HSE06, as a correction to r²SCAN+rVV10 run on CsAlO2 (Fd-3m), (111) surface finished: surface HSE06 ionization potential = 5.30 eV, electron affinity χ of the lowest-energy surface calculated with HSE06 = -0.93 eV
HSE06, as a correction to r²SCAN+rVV10 run on ZnBeSi2N4 (I-4), (110) face (remark: from the mean of two faces 0.9 eV apart) finished: surface HSE06 ionization potential = 7.20 eV, E_vac − EC (HSE06) = 2.43 eV